Computed values

## C16H14CuI2N2O5 in P-1
r2SCAN+rVV10 results
average N Bader charge: -1.32 e
average H Bader charge: 0.18 e
average Cu Bader charge: 1.21 e
average C Bader charge: 0.32 e
average O Bader charge: -1.25 e
average I Bader charge: 0.04 e

## orthorhombic Fr2NaAlAs2 (francium sodium aluminum arsenide) in Ibam
r2SCAN+rVV10 results
average Fr Bader charge: 0.68 e
average Na Bader charge: 0.80 e
average Al Bader charge: 1.93 e
average As Bader charge: -2.04 e

## orthorhombic MnSAt in Pmmn
r2SCAN+rVV10 results
average Mn Bader charge: 1.23 e
average S Bader charge: -0.95 e
average At Bader charge: -0.28 e

## monoclinic MgAu2 intermetallic in C2/m
r²SCAN results
average Mg Bader charge: 1.63 e
average Au Bader charge: -0.82 e

## YIn2AlSe6 in C2/c
r2SCAN+rVV10 results
average Y Bader charge: 1.99 e
average In Bader charge: 1.19 e
average Al Bader charge: 2.20 e
average Se Bader charge: -1.10 e

## hexagonal CoPd2Pt6 intermetallic in P-6m2
r²SCAN results
average Co Bader charge: 0.57 e
average Pd Bader charge: 0.09 e
average Pt Bader charge: -0.12 e

## monoclinic BiMgCrO5 (bismuth magnesium chromium oxide) in P2_1/c
r2SCAN+U results
average Bi Bader charge: 1.97 e
average Mg Bader charge: 1.77 e
average Cr Bader charge: 2.11 e
average O Bader charge: -1.17 e

## rhombohedral Y2Ti2Fe15 intermetallic in R-3m
r²SCAN results
average Y Bader charge: 1.64 e
average Ti Bader charge: 1.10 e
average Fe Bader charge: -0.36 e

## CeNi2Si2 in I4/mmm
r²SCAN results
average Ce Bader charge: 1.54 e
average Ni Bader charge: -0.54 e
average Si Bader charge: -0.23 e

## orthorhombic K2UCl5 (potassium uranium chloride) in Pnma
r2SCAN+U results
average K Bader charge: 0.87 e
average U Bader charge: 2.14 e
average Cl Bader charge: -0.78 e

## triclinic CoMn2RuN4 (cobalt manganese ruthenium nitride) in P1
r²SCAN results
average Co Bader charge: 1.04 e
average Mn Bader charge: 1.40 e
average Ru Bader charge: 1.08 e
average N Bader charge: -1.23 e

## Cs3NaNp2Te6 in C2/m
r2SCAN+rVV10 results
average Cs Bader charge: 0.76 e
average Na Bader charge: 0.86 e
average Np Bader charge: 1.74 e
average Te Bader charge: -1.10 e

## tetragonal ScHf2Al9 intermetallic in P4/mmm
r²SCAN results
average Sc Bader charge: 1.25 e
average Hf Bader charge: 0.69 e
average Al Bader charge: -0.29 e

## cubic ZrCu2Zn20 intermetallic in Fd-3m
r²SCAN results
average Zr Bader charge: 1.38 e
average Cu Bader charge: -0.32 e
average Zn Bader charge: -0.04 e

## rhombohedral Ca2Au9Bi intermetallic in R-3m
r²SCAN results
average Ca Bader charge: 1.46 e
average Au Bader charge: -0.36 e
average Bi Bader charge: 0.35 e

## Au5Al2Sn2 in P-1
r²SCAN results
average Au Bader charge: -1.06 e
average Al Bader charge: 1.93 e
average Sn Bader charge: 0.71 e